1. yttrium copper antimonide Y3Cu3Sb4 (I-43d), electron carriers: r2SCAN with spin–orbit coupling (remark: The undoped crystal's own electrons and holes change the coefficient by 10 μV/K or more up to 10¹⁹ per cm³ at 600 K and up to 10¹⁹ at 900 K, and the second set's often at heavier doping and lower temperature too. Those values hang on the gap, and on giving electrons and holes the same relaxation time. r2SCAN usually makes a gap too narrow. HSE06 gives these bands a gap of 0.51 eV) thermoelectric power (TEP) at 600 K with doping of 1e+18 per cubic centimetre -205 μV/K, thermoelectric power (TEP) at 600 K with doping of 1e+19 per cubic centimetre -267 μV/K, thermoelectric power (TEP) at 600 K with doping of 1e+20 per cubic centimetre -121 μV/K, thermoelectric power (TEP) at 600 K with doping of 1e+21 per cubic centimetre -57 μV/K
2. cesium lithium aluminum fluoride Cs2LiAl3F12 (R-3m), electron carriers: HSE06 with spin–orbit coupling thermoelectric power (TEP) at 600 K with doping of 1e+18 per cubic centimetre -494 μV/K, thermoelectric power (TEP) at 600 K with doping of 1e+19 per cubic centimetre -299 μV/K, thermoelectric power (TEP) at 600 K with doping of 1e+20 per cubic centimetre -124 μV/K
3. Ba2SnSe2S2 (P21/m), holes: r2SCAN with spin–orbit coupling thermoelectric power (TEP) at 600 K with doping of 1e+18 per cubic centimetre 585 μV/K, thermoelectric power (TEP) at 600 K with doping of 1e+19 per cubic centimetre 388 μV/K, thermoelectric power (TEP) at 600 K with doping of 1e+20 per cubic centimetre 200 μV/K, thermoelectric power (TEP) at 600 K with doping of 1e+21 per cubic centimetre 53 μV/K
4. BaTeF6 (Fdd2), electron carriers: r2SCAN with spin–orbit coupling (remark: The electrons are so heavy that they may hop rather than move in bands, which the calculation assumes) thermoelectric power (TEP) at 600 K with doping of 1e+18 per cubic centimetre -720 μV/K, thermoelectric power (TEP) at 600 K with doping of 1e+19 per cubic centimetre -522 μV/K, thermoelectric power (TEP) at 600 K with doping of 1e+20 per cubic centimetre -324 μV/K, thermoelectric power (TEP) at 600 K with doping of 1e+21 per cubic centimetre -126 μV/K
5. zirconium osmium silicide ZrOsSi (Pnma), p-type conduction: r2SCAN with spin–orbit coupling (remark: The undoped crystal's own electrons and holes change the coefficient by 10 μV/K or more up to 10²⁰ per cm³ at 300 K, up to 10²¹ at 600 K and up to 10²¹ at 900 K, and the second set's often at heavier doping and lower temperature too. Those values, of which some even have their sign reversed, hang on the overlap, and on giving electrons and holes the same relaxation time. HSE06 gives these bands a gap of 0.02 eV) thermoelectric power (TEP) at 600 K with doping of 1e+18 per cubic centimetre -10 μV/K, thermoelectric power (TEP) at 600 K with doping of 1e+19 per cubic centimetre -9 μV/K, thermoelectric power (TEP) at 600 K with doping of 1e+20 per cubic centimetre 3 μV/K, thermoelectric power (TEP) at 600 K with doping of 1e+21 per cubic centimetre 71 μV/K
6. yttrium tungsten nitride YWN3 (P2_1/m), p-type conduction: HSE06 with spin–orbit coupling thermoelectric power (TEP) at 600 K with doping of 1e+18 per cubic centimetre 715 μV/K, thermoelectric power (TEP) at 600 K with doping of 1e+19 per cubic centimetre 517 μV/K, thermoelectric power (TEP) at 600 K with doping of 1e+20 per cubic centimetre 322 μV/K, thermoelectric power (TEP) at 600 K with doping of 1e+21 per cubic centimetre 141 μV/K
7. Ca3P3N7 (P2/c), p-type conduction: r2SCAN with spin–orbit coupling thermoelectric power (TEP) at 600 K with doping of 1e+18 per cubic centimetre 723 μV/K, thermoelectric power (TEP) at 600 K with doping of 1e+19 per cubic centimetre 525 μV/K, thermoelectric power (TEP) at 600 K with doping of 1e+20 per cubic centimetre 327 μV/K, thermoelectric power (TEP) at 600 K with doping of 1e+21 per cubic centimetre 134 μV/K
8. calcium gallium arsenide Ca3Ga2As4 (Pnnm), electron carriers: HSE06 with spin–orbit coupling thermoelectric power (TEP) at 600 K with doping of 1e+18 per cubic centimetre -475 μV/K, thermoelectric power (TEP) at 600 K with doping of 1e+19 per cubic centimetre -302 μV/K, thermoelectric power (TEP) at 600 K with doping of 1e+20 per cubic centimetre -170 μV/K, thermoelectric power (TEP) at 600 K with doping of 1e+21 per cubic centimetre -32 μV/K
9. pyrite-type PtSb2, p-type conduction: r2SCAN with spin–orbit coupling (remark: The undoped crystal's own electrons and holes change the coefficient by 10 μV/K or more up to 10¹⁹ per cm³ at 300 K, up to 10²⁰ at 600 K and up to 10²⁰ at 900 K, and the second set's often at heavier doping and lower temperature too. Those values hang on the gap, and on giving electrons and holes the same relaxation time. HSE06 gives these bands a gap of 0.11 eV) thermoelectric power (TEP) at 600 K with doping of 1e+18 per cubic centimetre 64 μV/K, thermoelectric power (TEP) at 600 K with doping of 1e+19 per cubic centimetre 82 μV/K, thermoelectric power (TEP) at 600 K with doping of 1e+20 per cubic centimetre 172 μV/K, thermoelectric power (TEP) at 600 K with doping of 1e+21 per cubic centimetre 86 μV/K
10. Au2O(SeO3)2 (Pba2), electron carriers: r2SCAN with spin–orbit coupling thermoelectric power (TEP) at 600 K with doping of 1e+18 per cubic centimetre -614 μV/K, thermoelectric power (TEP) at 600 K with doping of 1e+19 per cubic centimetre -417 μV/K, thermoelectric power (TEP) at 600 K with doping of 1e+20 per cubic centimetre -228 μV/K, thermoelectric power (TEP) at 600 K with doping of 1e+21 per cubic centimetre -86 μV/K
11. SrZrSi3O9 (P-6c2), p-type conduction: r2SCAN with spin–orbit coupling thermoelectric power (TEP) at 600 K with doping of 1e+18 per cubic centimetre 768 μV/K, thermoelectric power (TEP) at 600 K with doping of 1e+19 per cubic centimetre 569 μV/K, thermoelectric power (TEP) at 600 K with doping of 1e+20 per cubic centimetre 371 μV/K, thermoelectric power (TEP) at 600 K with doping of 1e+21 per cubic centimetre 174 μV/K
12. zinc titanium oxide ZnTiO3 (R-3c), electron carriers: r2SCAN with spin–orbit coupling thermoelectric power (TEP) at 600 K with doping of 1e+18 per cubic centimetre -789 μV/K, thermoelectric power (TEP) at 600 K with doping of 1e+19 per cubic centimetre -591 μV/K, thermoelectric power (TEP) at 600 K with doping of 1e+20 per cubic centimetre -393 μV/K, thermoelectric power (TEP) at 600 K with doping of 1e+21 per cubic centimetre -198 μV/K
13. lithium uranium molybdenum oxide Li2UMo2O10 (P-1), p-type conduction: HSE06 with spin–orbit coupling (remark: The holes are so heavy that they may hop rather than move in bands, which the calculation assumes) thermoelectric power (TEP) at 600 K with doping of 1e+18 per cubic centimetre 798 μV/K, thermoelectric power (TEP) at 600 K with doping of 1e+19 per cubic centimetre 599 μV/K, thermoelectric power (TEP) at 600 K with doping of 1e+20 per cubic centimetre 400 μV/K, thermoelectric power (TEP) at 600 K with doping of 1e+21 per cubic centimetre 194 μV/K
14. GeAsP (P2_1), p-type conduction: r2SCAN with spin–orbit coupling (remark: The undoped crystal's own electrons and holes change the coefficient by 10 μV/K or more up to 10¹⁸ per cm³ at 900 K, and the second set's often at heavier doping and lower temperature too. Those values hang on the gap, and on giving electrons and holes the same relaxation time. r2SCAN usually makes a gap too narrow. HSE06 gives these bands a gap of 1.42 eV) thermoelectric power (TEP) at 600 K with doping of 1e+18 per cubic centimetre 648 μV/K, thermoelectric power (TEP) at 600 K with doping of 1e+19 per cubic centimetre 450 μV/K, thermoelectric power (TEP) at 600 K with doping of 1e+20 per cubic centimetre 260 μV/K, thermoelectric power (TEP) at 600 K with doping of 1e+21 per cubic centimetre 102 μV/K
15. B20 PtAl (P213), holes: HSE06 with spin–orbit coupling thermoelectric power (TEP) at 600 K with doping of 1e+18 per cubic centimetre 30 μV/K, thermoelectric power (TEP) at 600 K with doping of 1e+19 per cubic centimetre 30 μV/K, thermoelectric power (TEP) at 600 K with doping of 1e+20 per cubic centimetre 32 μV/K, thermoelectric power (TEP) at 600 K with doping of 1e+21 per cubic centimetre 41 μV/K
16. Ba2TiSe2S2 (I4/mmm), p-type conduction: r2SCAN with spin–orbit coupling (remark: The undoped crystal's own electrons and holes change the coefficient by 10 μV/K or more up to 10²⁰ per cm³ at 300 K, up to 10²⁰ at 600 K and up to 10²¹ at 900 K, and the second set's often at heavier doping and lower temperature too. Those values, of which some even have their sign reversed, hang on the overlap, and on giving electrons and holes the same relaxation time. r2SCAN can close a real gap. HSE06 gives these bands a gap of 0.36 eV) thermoelectric power (TEP) at 600 K with doping of 1e+18 per cubic centimetre -47 μV/K, thermoelectric power (TEP) at 600 K with doping of 1e+19 per cubic centimetre -37 μV/K, thermoelectric power (TEP) at 600 K with doping of 1e+20 per cubic centimetre 69 μV/K, thermoelectric power (TEP) at 600 K with doping of 1e+21 per cubic centimetre 126 μV/K
17. Sr2Sn(Se4)(OH)6·6H2O (P-1), electron carriers: HSE06 with spin–orbit coupling thermoelectric power (TEP) at 600 K with doping of 1e+18 per cubic centimetre -578 μV/K, thermoelectric power (TEP) at 600 K with doping of 1e+19 per cubic centimetre -379 μV/K, thermoelectric power (TEP) at 600 K with doping of 1e+20 per cubic centimetre -185 μV/K, thermoelectric power (TEP) at 600 K with doping of 1e+21 per cubic centimetre -33 μV/K
18. Ba2BN2F (Pnma), p-type conduction: r2SCAN with spin–orbit coupling thermoelectric power (TEP) at 600 K with doping of 1e+18 per cubic centimetre 724 μV/K, thermoelectric power (TEP) at 600 K with doping of 1e+19 per cubic centimetre 526 μV/K, thermoelectric power (TEP) at 600 K with doping of 1e+20 per cubic centimetre 330 μV/K, thermoelectric power (TEP) at 600 K with doping of 1e+21 per cubic centimetre 154 μV/K
19. CaTe2F10 (C2/c), p-type conduction: HSE06 with spin–orbit coupling thermoelectric power (TEP) at 600 K with doping of 1e+18 per cubic centimetre 786 μV/K, thermoelectric power (TEP) at 600 K with doping of 1e+19 per cubic centimetre 588 μV/K, thermoelectric power (TEP) at 600 K with doping of 1e+20 per cubic centimetre 391 μV/K, thermoelectric power (TEP) at 600 K with doping of 1e+21 per cubic centimetre 203 μV/K
20. Ga2TaSbO8 (Cmmm), electron carriers: r2SCAN with spin–orbit coupling thermoelectric power (TEP) at 600 K with doping of 1e+18 per cubic centimetre -599 μV/K, thermoelectric power (TEP) at 600 K with doping of 1e+19 per cubic centimetre -403 μV/K, thermoelectric power (TEP) at 600 K with doping of 1e+20 per cubic centimetre -220 μV/K, thermoelectric power (TEP) at 600 K with doping of 1e+21 per cubic centimetre -84 μV/K
21. BaCa6V4O17 (R-3m), electrons: r2SCAN with spin–orbit coupling (remark: The electrons are so heavy that they may hop rather than move in bands, which the calculation assumes) thermoelectric power (TEP) at 600 K with doping of 1e+18 per cubic centimetre -846 μV/K, thermoelectric power (TEP) at 600 K with doping of 1e+19 per cubic centimetre -647 μV/K, thermoelectric power (TEP) at 600 K with doping of 1e+20 per cubic centimetre -448 μV/K, thermoelectric power (TEP) at 600 K with doping of 1e+21 per cubic centimetre -247 μV/K
22. NaZnF3 (Pnma), holes: HSE06 with spin–orbit coupling thermoelectric power (TEP) at 600 K with doping of 1e+18 per cubic centimetre 802 μV/K, thermoelectric power (TEP) at 600 K with doping of 1e+19 per cubic centimetre 604 μV/K, thermoelectric power (TEP) at 600 K with doping of 1e+20 per cubic centimetre 406 μV/K, thermoelectric power (TEP) at 600 K with doping of 1e+21 per cubic centimetre 208 μV/K
23. LuGaO3 (P63cm), holes: r2SCAN with spin–orbit coupling (remark: The holes are so heavy that they may hop rather than move in bands, which the calculation assumes) thermoelectric power (TEP) at 600 K with doping of 1e+18 per cubic centimetre 808 μV/K, thermoelectric power (TEP) at 600 K with doping of 1e+19 per cubic centimetre 610 μV/K, thermoelectric power (TEP) at 600 K with doping of 1e+20 per cubic centimetre 412 μV/K, thermoelectric power (TEP) at 600 K with doping of 1e+21 per cubic centimetre 217 μV/K
24. tantalum palladium sulfide Ta2PdS6 (C2/m), p-type conduction: r2SCAN with spin–orbit coupling (remark: The undoped crystal's own electrons and holes change the coefficient by 10 μV/K or more up to 10²⁰ per cm³ at 300 K, up to 10²⁰ at 600 K and up to 10²⁰ at 900 K, and the second set's often at heavier doping and lower temperature too. Those values, of which some even have their sign reversed, hang on the overlap, and on giving electrons and holes the same relaxation time. r2SCAN can close a real gap. HSE06 gives these bands a gap of 0.32 eV) thermoelectric power (TEP) at 600 K with doping of 1e+18 per cubic centimetre -8 μV/K, thermoelectric power (TEP) at 600 K with doping of 1e+20 per cubic centimetre 31 μV/K, thermoelectric power (TEP) at 600 K with doping of 1e+21 per cubic centimetre 18 μV/K